DFT results

At the PBEsol level, Pd₃Ni₁₃ (P6̄m2, No. 187) shows a cell volume (Z = 1) of 180.1 Å³. At the r2SCAN+rVV10 level, GaGeBi₂ (Pm, No. 6) shows a cell volume (Z = 20) of 2430 Å³. At the LDA level, ScGaAl2N4 (Pm) shows a cell volume of 91.33 Å³ and a number of formula units Z of 1. According to r²SCAN, CoPdO₄ (Fdd2, No. 43) has a cell volume of 452.2 Å³ and a number of formula units Z of 8. At the r²SCAN level, B2 CoSi shows a cell volume of 21.09 Å³ and a number of atoms in the cell of 2. According to PET-MAD-S 1.6+D3(BJ) (machine-learned potential), Sn₂S₃Se (Cm, No. 8) has a cell volume of 568.6 Å³ and a number of formula units Z of 4. At the r²SCAN level, URuGa5 (P4/mmm) shows a cell volume of 126.5 Å³, a number of formula units Z of 1 and a volume per atom of 18.07 Å³. According to r2SCAN+rVV10, CuCoCr₂Te₆ (P3m1, No. 156) has a cell volume (80 atoms) of 1963 Å³.